DFT results

| Compound | Symmetry | Case | Method | Result |
|---|---|---|---|---|
| AgTlGeF6 | No. 149 | -4.5% isotropic strain within the (0001) plane | HSE06+BSE | binding energy E_bind of the lowest momentum-direct exciton 2.090 eV; refractive index at 589 nm including excitonic effects 1.657 |
| SiCl4 | No. 217 | under 2 GPa | G0W0+BSE | binding energy E_bind of the lowest momentum-direct exciton 2.220 eV; excitation energy of the lowest-lying bright excitonic state 8.091 eV; refractive index at 589 nm including excitonic effects 1.657 |